Task: estimate the r²SCAN+rVV10 result for amorphous Si82Al18 oxide (remark: a learned potential made the glass).
Answer: mass per unit volume 2.277 g/cm^3, modulus of elasticity in tension 71.434 GPa, ⟨CN_cation⟩ 4.015, mean bond distance 1.639 Å and formation energy per atom (E_form) -2.992 eV atom⁻¹